DFT results

## PrB2C2 [P4/mbm, No. 127]
r2SCAN results
principal EFG component V_zz at the B site: 1.65 ×10²¹ V/m²
EFG asymmetry parameter η at the B site: 0.24
B quadrupolar coupling magnitude: 1.62 MHz
highest B NQR frequency: 0.818 MHz
principal EFG component V_zz at the C site: 2.16 ×10²¹ V/m²
EFG asymmetry parameter η at the C site: 0.15

## LaCu2O4 [C2/c]
r²SCAN shifted to the HSE06 gap results
long-wavelength limit of the optical refractive index n_∞: 2.60
high-frequency relative permittivity: 6.74
refractive index at a wavelength of 589 nm: 3.49
optical birefringence (λ → ∞): 0.634
Δn(589 nm): 1.203
direct optical absorption onset E_onset at 1 μm⁻¹: 1.87 eV

## NaAgPuBr6 [P-31c, No. 163]
r²SCAN+U results
principal EFG component V_zz at the Na site: 0.028 ×10²¹ V/m²
EFG asymmetry parameter η at the Na site: 0.00
Na quadrupolar coupling magnitude: 0.071 MHz
highest Na NQR frequency: 0.035 MHz
principal EFG component V_zz at the Ag site: -0.156 ×10²¹ V/m²
EFG asymmetry parameter η at the Ag site: 0.00

## BaTiO3 (barium titanate) [C222_1, No. 20], substitutional chlorine on the oxygen site, site 4b at 0 0.52 0.25
r²SCAN with HSE06 band edges results
remark: further charges may be stable
number of unpaired electrons in the +1 charge state: 0.00
number of unpaired electrons in the 0 charge state: 1

## YBi2O4Cl [P4/mmm, No. 123], at 300 K
r2SCAN results
median MFP of heat-carrying phonons: 28 nm
median group speed of heat-conducting phonon modes: 2.3 km/s
thermal-conductivity-weighted median phonon lifetime: 13 ps

## AcCuZr2N4 [Cmcm, No. 63]
r2SCAN results
conduction-band density-of-states effective mass: 2.3 m_0
effective density of states for electrons at T = 300 K: 8.5e+19 per cm³
energy distance from the lowest conduction band to the next: 0.00 eV
m_h*: 0.81 m_0
hole density-of-states effective mass: 1.1 m_0
N_v at 300 K: 2.7e+19 per cm³

## SrIr2Al3 [Cmcm, No. 63]
r2SCAN results
density: 8.07 g cm⁻³
decomposition energy (negative if stable): 4 meV atom⁻¹
cohesive energy E_c: 5.29 eV atom⁻¹
DOS at the Fermi level: 0.37 per eV per atom

## Sc3Pt4Zn4 [Immm, No. 71]
r2SCAN results
N(E_F) including spin-orbit coupling: 0.44 per eV per atom
cohesive energy E_c including the spin-orbit interaction: 4.34 eV atom⁻¹

## NaZnP [P-6m2, No. 187]
PBEsol results
remark: without LO-TO splitting
highest Γ-point phonon frequency: 351 cm-1

## C22H14Br2F4N6O2Zn [C2, No. 5]
r²SCAN+rVV10 results
energy above the ground-state hull: 294 meV atom⁻¹
cohesive energy E_c: 5.09 eV atom⁻¹
density: 2.03 g cm⁻³

## Hg9(AsO4)4 [R3c]
r2SCAN results
basal-plane hole effective mass: 11 m_0
effective mass of holes in the c direction: 7.7 m_0

## BaPbMnO4 [I4mm, No. 107]
PET-OMat-S (machine-learned potential) results
maximum phonon frequency at Γ (simulation cell): 525.6 cm-1

## Pb(N3)Cl [P2_1/m, No. 11]
r2SCAN results
B/G ratio: 2.26
longitudinal sound velocity v_L: 3.64 km/s
v_t: 1.92 km/s
v_m: 2.15 km/s
Debye temp.: 248 K
κ_min: 0.63 W/mK

## HfZrCo4B4 [P4/mmm]
r2SCAN results
shear modulus: 176 GPa
Young's modulus: 428 GPa
negative ratio of transverse to axial strain: 0.22
density: 9.01 g cm⁻³
modulus of hydrostatic compression: 251 GPa
universal elastic anisotropy (A_U): 0.31

## Tl5Se2I [I4/mcm]
r²SCAN+rVV10 results
calculated E_g: 0.91 eV

## Na3WO4 [I-42m]
LDA results
remark: doubtful: a missing or small moment may come from starting with too little spin, or none
density of states within about 0.2 eV of the Fermi energy: 0.456 states/eV per atom

## Ta4Au [Fmmm, No. 69]
EAM (force field) results
remark: doubtful: it relaxed to a cell whose proportions differ from the given one's by over 8%
G_Hill: 50.59 GPa
E_VRH: 137.9 GPa
Voigt-Reuss-Hill Poisson ratio ν_VRH: 0.363
polycrystalline longitudinal sound velocity: 3.744 km/s
v_t (polycrystal): 1.735 km/s
elastic-constant Debye temperature T_D: 221.2 K

## ZrW2S5Se [Cm, No. 8], +2.25% biaxial strain in the (001) plane
rVV10 results
mean biaxial stress (tension positive): 2.258 GPa

## LaCuOSe (lanthanum copper oxyselenide) [P4/nmm, No. 129], substitutional magnesium on the copper site
r²SCAN with HSE06 band edges results
remark: further charges may be stable
E(+1/-1) - E_VBM: 2.23 eV
E_CBM - E(+1/-1): 0.49 eV

## FeSi-type RuSi [P213]
MPB, on r²SCAN with the gap of HSE06 results
remark: the shortest wavelength that was tried
shortest wavelength with anomalous dispersion in a waveguide: 1850 nm

## Mn3Pt4Al [I4/mmm, No. 139]
r2SCAN results
shear modulus: 87.8 GPa
Young's modulus: 227 GPa
negative ratio of transverse to axial strain: 0.30
density: 13.7 g cm⁻³
modulus of hydrostatic compression: 185 GPa
universal elastic anisotropy (A_U): 0.33

## SrSbS2F [P-1], F vacancy, site 2i at 0.0 0.25 1.0, in the growth that favours it most
r²SCAN+rVV10 with HSE06 band edges results
charge-state +1 formation energy (E_F at the VB maximum): -0.89 eV
charge-state 0 formation energy (E_F at the VB maximum): 1.13 eV

## Sc4PdAl12 [Im-3m, No. 229]
r2SCAN results
principal EFG component V_zz at the Sc site: 2.34 ×10²¹ V/m²
EFG asymmetry parameter η at the Sc site: 0.00
Sc quadrupolar coupling magnitude: 12.4 MHz
highest Sc NQR frequency: 2.66 MHz
principal EFG component V_zz at the Pd site: 0.00 ×10²¹ V/m²

## Zr4FeRh [P4/mcc, No. 124]
r2SCAN results
magnetic moment: 0.00 Bohr magnetons per atom